With HSE06, we obtain for SrMg2Pd (R3m) a computed band gap of 0.00 eV. With r2SCAN, we obtain for Si3GeO8 (Pmmm) a static dielectric constant of 11.5. With r2SCAN+SOC, we obtain for electrons in AgRhS2 (P21/m) (remark: The undoped crystal's own electrons and holes change the coefficient by 10 μV/K or more up to 10¹⁸ per cm³ at 900 K, and the second set's often at heavier doping and lower temperature too. Those values hang on the gap, and on giving electrons and holes the same relaxation time. r2SCAN usually makes a gap too narrow. HSE06 gives these bands a gap of 1.62 eV) a Seebeck coefficient at 300 K (doping 1e+18 per cm³) of -503 μV/K, a Seebeck coefficient at 300 K (doping 1e+19 per cm³) of -308 μV/K, a Seebeck coefficient at 300 K (doping 1e+20 per cm³) of -133 μV/K and a Seebeck coefficient at 300 K (doping 1e+21 per cm³) of -34 μV/K. Calculations on Sr2Au3Sn4Bi (P-4m2) with r2SCAN yield a density of 8.86 g/cm³. With r2SCAN+U, we obtain for NiSeO3 (Pnma) (at 300 K) a lattice thermal conductivity of 6.9 W/(m K), an isotopically pure lattice thermal conductivity of 7.1 W/(m K), a lattice thermal conductivity in 100 nm grains of 5.1 W/(m K), a lattice thermal diffusivity of 2.4 mm²/s, an isochoric heat capacity of 2.88 MJ/(m³ K) and a heat capacity weighted anharmonic linewidth percent of frequency of 1.8. With r2SCAN, we obtain for monoclinic Y3ONSe2 (C2/m) a gap slope with pressure of -31.0 meV/GPa, a computed gap slope with log volume of 2.37 eV, a computed least direct gap slope with log volume of 1.86 eV and a hydrostatic bulk modulus of 76.3 GPa. With optB88-vdW, we obtain for the point defect Bi_Ta in 2H-tantalum disulphide (25% Bi-doped) a density of states within about 0.4 eV of the Fermi level of 0.675 states/eV per atom. With r2SCAN+rVV10, we obtain for I41md NbP(001) on I4/mcm Fe2B(101) a shortest distance across of 2.24 Å. Calculations on rhombohedral RbSbTe2 (R-3m) with HSE06 yield a computed smallest direct gap of 1.627 eV. Calculations on K2CaPbCl6 (P21/c) with r2SCAN+rVV10 yield a formation energy of -2.20 eV/atom. Calculations on rhombohedral Ba2LaSbO6 (R-3) (at T = 300 K) with r2SCAN yield a cubic forces at classical thermal displacements percent of harmonic of 15, a four phonon percent of heat carrying phonons scattering of 29 and a tunnelling percent of conductivity of 30. Calculations on GeS (001) covered by InSb (110) with r2SCAN+rVV10 yield a work of separation of 0.29 J/m², a shortest distance across of 2.68 Å and an interface dipole of -0.01 eV. With MACE-MPA-0 (machine-learned potential), we obtain for CaLaPdAg (F-43m) a volume of 25.3 Å³/atom. With r2SCAN, we obtain for orthorhombic SrCa4Rh (Immm) an interband ε2 (3 eV) of 3.9 and an interband ε2 (5 eV) of 2.3. Calculations on Ba2Mn2S5 (P4/mmm) with r2SCAN yield a states at the Fermi level per eV per atom of its element (Ba 5d) of 0.056, a states at the Fermi level per eV per atom of its element (Mn 3d) of 0.24 and a states at the Fermi level per eV per atom of its element (S 3p) of 0.42. With r2SCAN shifted to the HSE06 gap, we obtain for LaRhSbO6 (P312) a refractive index at long wavelengths of 2.24, an electronic permittivity of 5.00, a refractive index at 589 nm of 2.62, a birefringence at long wavelengths of 0.232, a birefringence at 589 nm of 0.897 and an onset of direct absorption at 1 per μm of 1.81 eV. Calculations on monoclinic Ni5Pt2Cu2 (C2/m) with r2SCAN yield a volume of 11.9 Å³/atom. Calculations on La2PtAu (P4/mmm) with PBEsol (remark: doubtful) yield a density of states within about 0.2 eV of the Fermi level of 0.999 states/eV per atom and a mean Fermi velocity of 4.157 10⁵ m/s. With HSE06, we obtain for CdHgZn2S4 (P-42m) (+5.4% shear strain between [110] and [001]) a computed smallest direct gap of 1.928 eV, an energy relative to the unstrained cell of 7.238 meV/atom and a shear stress of 1.896 GPa. With r2SCAN, we obtain for tetragonal BaCa4 (I4/m) a field gradient Vzz (Ba) of -1.74 ×10²¹ V/m², a field gradient's asymmetry (Ba) of 0.00, a quadrupole coupling size (Ba) of 9.96 MHz, a highest NQR line (Ba) of 4.98 MHz, a field gradient Vzz (Ca) of -0.60 ×10²¹ V/m² and a field gradient's asymmetry (Ca) of 0.65. Calculations on a (100)-oriented tetragonal MoCr3Rh4 surface (I4/mmm) (slab thickness = 5.6 Å) with LDA (remark: not the ground state; doubtful) yield a work function of 4.65 eV. Calculations on monoclinic Na2SrCdF6 (P2_1/c) with r2SCAN yield a nearest neighbours (Cd–F) of 2.19 Å, a nearest neighbours (Na–F) of 2.22 Å and a nearest neighbours (Sr–F) of 2.35 Å. Calculations on the (21-31) surface of V3Mn3Si2 (R32) with r2SCAN yield a surface energy of 2.27 J/m2. With r2SCAN+rVV10, we obtain for monoclinic AlSb2Te2BrCl4 (C2/c) an energy above hull of 0.0 meV/atom, a cohesive energy of 3.14 eV/atom, a density of 4.29 g/cm³ and a formation energy with spin-orbit coupling of -1.030 eV/atom.